LaAl3O6 in C2/c by r2SCAN meta-GGA -> cell volume V 522.0 Å³, number of atoms in the cell 40
NaCuMnSe2 in P3m1 by BEEF-vdW -> volume of the unit cell (Z = 1) 109.0 Å³, volume per atom 21.80 Å³
indium tantalate in C2/m by PET-MAD-S 1.6 (machine-learned potential) -> unit cell volume (Z = 4) 340.7 Å³
La2O2(O2) in C2/m by r2SCAN+rVV10 -> volume of the unit cell 184.1 Å³, number of formula units Z 2
ZnSnN2 in R3m by DFT-LDA -> volume of the unit cell (hexagonal axes) 157.6 Å³, number of atoms in the cell 12
Ba2Au3Sb in Fmmm by r2SCAN meta-GGA -> unit-cell volume (Z = 8) 1440 Å³
Ru3NiSi4 in Pm by revPBE -> unit cell volume 108.4 Å³, number of atoms in the cell 8
MoPt3 in P63/mmc by vdW-DF -> volume of the conventional unit cell (Z = 2) 129.3 Å³